DFT results

crystal, symmetry, system, theory, result, measured
BeO, P42/mnm, ε_biax = +1.5% in the (110) plane, r2SCAN, lowest ω_opt(Γ) (< 0 if imaginary) 193.9 1/cm; one-third of the trace of the high-frequency dielectric tensor 2.885; long-wavelength refractive index n∞ averaged over polarisation directions 1.698, "unstrained BeO (P63mc): refractive index = 1.724 (at 589 nm); unstrained BeO (alpha, P63mc): electronic permittivity = 3 (300 K, approximate)"
CaBi2PdO6, R3, -, r2SCAN, powder SHG coefficient 24.8 pm/V; maximum SHG coefficient d for parallel pump and harmonic polarizations 36.7 pm/V; Miller's rule coefficient Δ 0.130 pm/V, -
MgSiP2, Pna21, arsenic atom occupying a silicon lattice site (As_Si), r2SCAN with HSE06 band edges, trap level Et − Ev (+1/0) 1.49 eV; donor ionization energy (+1/0) 1.05 eV; acceptor ionization energy (0/-1) 1.91 eV; trap depth Ec − Et (0/-1) 0.64 eV, -
SrMgSi2P4(1 0 0) surface, I-4, "outermost layer P, subsurface P and SrMgSi2, from the bulk band edges", HSE06, E_vac − E_CBM 4.0 eV, -
Ca6HfO8, Fm-3m, -, r2SCAN, separation between the STH level and the top of the valence band 1.53 eV; self-trapped hole (STH) binding energy 0.511 eV, -
CsMnTiBr6, C2, -, r2SCAN+U+rVV10, effective density of states for holes at T = 300 K 4.8e+20 cm⁻³; spacing between the uppermost valence band and the next one of like spin 0.48 eV; absolute energy difference between the majority- and minority-spin VBMs 1.20 eV, -
Pb2Sn2SeS2Te, Amm2, -, rVV10, E_f -0.5 eV atom⁻¹, -
GdFe2GeP, I4mm, -, r2SCAN, Vzz(Ge) 9.61 ×10²¹ V/m²; asymmetry parameter η of the Ge EFG tensor 0.27; magnitude of e²qQ/h at the Ge site 45.5 MHz; Ge NQR frequency ν_NQR (highest line) 7.54 MHz; Vzz(P) 5.39 ×10²¹ V/m²; asymmetry parameter η of the P EFG tensor 0.17, -
LaIrAs, I41md, -, r2SCAN, free-carrier plasma frequency 3.1 eV; root mean square electron velocity on the Fermi surface 0.40 ×10⁶ m/s; N(EF) for both spins 0.49 per eV per atom; λep 0.79; transport e-ph coupling strength (λtr) 0.89; median phonon energy weighted by α_tr²F(ω)/ω 9.3 meV, electron–phonon coupling constant = 0.58
TaMnPt2, P4/mmm, -, r2SCAN, volume per atom 15 A^3/atom, -
K2IrO4, C2/m, -, r2SCAN, electron effective mass mn* (density of states) 6.5 m_0; conduction-band effective DOS at 300 K 4.2e+20 cm⁻³; energy difference from the first conduction band to the next with the same spin 0.24 eV; effective hole mass 9.9 m_0; hole DOS effective mass 8.5 m_0; effective density of states for holes at T = 300 K 6.3e+20 cm⁻³, -
rock-salt ErSb, -, -, r2SCAN+rVV10, closest Er–Sb contact distance 3.05 Å, -